Computed values

Ta3Mn3N (I41md) was studied in r2SCAN, where its unit cell volume (56 atoms) equals 767.2 Å³. Within PBE, ZrSn3O8 (P3m1) is found to have a unit cell volume of 359.9 Å³ and a number of atoms in the cell of 12. Within PBEsol, Cu3In2AlO6 (C2/m) is found to have a unit-cell volume of 296.8 Å³ and a number of formula units Z of 2. SrVAsO6 (P312) was studied in PET-MAD-S 1.6 (machine-learned potential), where its unit-cell volume (Z = 1) equals 113.6 Å³ and its volume per atom equals 12.63 Å³.